Simulation summary

Within PET-MAD-S 1.6 (machine-learned potential), Zn3N2 (space group Fmmm) is found to have an enthalpy of formation of 0.1 eV per atom. As measured, Zn3N2 (Ia-3) has a formation enthalpy of -5.4 kcal/mol, or -0.0468 eV/atom (298.15 K).
Lead replacing aluminum (site 1 of 3) in Al$_{3}$Ag$_{4}$ (space group #107) (1/15 substitution) was studied in r2SCAN+SOC, where its average DOS within approximately ±0.4 eV of the Fermi level equals 0.324 states/eV per atom.
Co$_{2}$Fr$_{3}$F$_{7}$ (space group #139) was studied in HSE06 hybrid DFT, where its maximum absolute site-projected moment within Co spheres equals 2.63 μB.
C$_{3}$H$_{7}$N$_{4}$Cl (space group #15) was studied in r2SCAN+rVV10, where its formation energy relative to the convex hull equals 298 meV atom⁻¹, its E$_{coh}$ per atom equals 4.10 eV per atom and its mass density equals 1.59 g cm⁻³.
Within HSE06 hybrid DFT, SrZrF$_{6}$ (strontium hexafluorozirconate) (space group #225) is found to have an incompressibility of 50 GPa.
LuFrSe$_{2}$ (space group #166) was studied in r2SCAN+rVV10, where its n-type DOS effective mass equals 1.1 m_0, its 300 K effective density of conduction-band states N$_{C}$ equals 2.8e+19 cm^-3, its spacing of the two lowest CBs equals 1.63 eV, its m$_{h}$ equals 0.75 m_0, its hole DOS mass m$_{dh}$ equals 1.6 m_0 and its effective density of states for holes at T = 300 K equals 5.2e+19 cm^-3.
Within r2SCAN meta-GGA, Ga$_{2}$NiCo (space group #225) (remark: metallic, and in good metals electrons carry most of the heat) is found to have a bulk modulus divided by modulus of rigidity of 2.22, a P-wave velocity V$_{P}$ of 5.55 km/s, a v$_{t}$ of 2.94 km/s, an average sound velocity of 3.29 km/s, a θ$_{Debye}$ of 429 K and a minimum lattice thermal conductivity of 1.2 W/(m·K).
Within r2SCAN meta-GGA, Sc3Zn2Si3 (space group Cmcm) is found to have an electronic DOS at the Fermi energy of 0.49 per eV per atom.